First-principles data

Crystal; Symmetry; Method; Result
rock-salt rubidium hydride; -; DFT (PBEsol); unit cell volume (8 atoms) 208.1 Å³
B₆OsRe₂; P6₃/mmc; r2SCAN meta-GGA; "unit-cell volume (Z = 2) 162.7 Å³; volume per atom 9.040 Å³"
C₁₇H₁₅BrO₄; Pc; r2SCAN+rVV10; volume of the conventional unit cell (Z = 2) 732.6 Å³
Sr2ZrRuO6; I4/m; DFT-LDA; "volume of the unit cell 250.1 Å³; number of formula units Z 2"